Computed values

CaBa2B2S6 (C2/m, No. 12); HISS; cell volume V 528.0 Å³; number of formula units Z 2; volume per atom 24.00 Å³
Ge3As4 (I-42m); DFT (r2SCAN); conventional cell volume 328.4 Å³; number of atoms in the cell 14